Calculated properties

Compound	Symmetry	Functional	Remark	Result
MgPtSi	Pnma	MACE-MPA-0 (machine-learned potential)	-	volume of the unit cell 194.6 Å³; number of formula units Z 4
Mg2Cd2TeS3	C2	HSEsol	-	volume of the conventional unit cell 409.6 Å³; number of formula units Z 2; volume per atom 25.60 Å³
In2B3PSb4	R3m	PET-OMat-S (machine-learned potential)	-	volume of the unit cell (hexagonal axes, Z = 3) 677.9 Å³
SrHfTe6	Amm2	PBE+D3(BJ)	-	unit cell volume (16 atoms) 465.1 Å³
CaNi4Sb2	R-3m	MACE-MPA-0 (machine-learned potential)	-	cell volume (hexagonal axes, Z = 3) 361.5 Å³
In3Al2P5	R3m	DFT-PBEsol	-	cell volume V (hexagonal axes) 700.3 Å³; number of formula units Z 3
wurtzite BP	-	CHGNet 0.3.0 (machine-learned potential)	-	volume of the unit cell (4 atoms) 46.77 Å³; volume per atom 11.69 Å³
BaAu2Sn2	I4/mmm	AM05	doubtful: it relaxed to a cell whose proportions differ from the given one's by over 8%	cell volume V (10 atoms) 262.8 Å³
HfWSe2Te2	P2/m	DFT-r2SCAN	-	conventional cell volume (6 atoms) 158.4 Å³
ordered In0.75Al0.25P	P3m1	SCAN+rVV10	-	unit cell volume 192.4 Å³; number of atoms in the cell 8
ordered Ge0.25Si0.75O2	Cmmm	rigid-ion Morse (force field)	-	conventional cell volume (24 atoms) 206.7 Å³
rock salt GeTe	-	DFT-PBE	-	volume of the unit cell 215.4 Å³; number of atoms in the cell 8
NbSiC2	P3m1	MACE-MPA-0 (machine-learned potential)	-	conventional cell volume 147.6 Å³; number of atoms in the cell 12
antiperovskite MgCo3C	Pm-3m	DFT-PBE	-	unit-cell volume (5 atoms) 53.40 Å³
Ti3NbAl2C2	P-6m2	SevenNet-l3i5 (machine-learned potential)	-	volume of the conventional unit cell (16 atoms) 227.1 Å³
Zr2SOH2Br2	Pm	r²SCAN+rVV10	-	unit-cell volume (Z = 1) 137.8 Å³
Ti4VGa3	I4/mmm	DFT-PBEsol	-	cell volume (16 atoms) 239.8 Å³
Ti3Mo3Al2C4	P3m1	DFT-PBEsol	-	cell volume V (Z = 1) 145.7 Å³
Y5W2O12	C2/m	r²SCAN+U	-	unit cell volume 503.5 Å³; number of formula units Z 2
TlEuCl3	R-3c	r²SCAN+rVV10	-	unit-cell volume (hexagonal axes, Z = 6) 944.4 Å³; volume per atom 31.48 Å³
HfZrNi4	F-43m	DFT-r2SCAN	-	unit cell volume 327.0 Å³; number of formula units Z 4; volume per atom 13.63 Å³
PaHfN2	P4/mmm	DFT-r2SCAN	-	unit cell volume 53.96 Å³; number of formula units Z 1
NbNiCuIn	F-43m	BLYP	-	cell volume (16 atoms) 252.8 Å³
Sc3CuZn2CdSi2	Amm2	PET-MAD-S 1.6 (machine-learned potential)	-	unit cell volume (18 atoms) 305.6 Å³; volume per atom 16.98 Å³